Calculated properties

At the r2SCAN+rVV10 level, Bi$_2$PbMg$_2$ (P$\bar{3}$m1) shows an energy of formation of -0.22 eV/atom.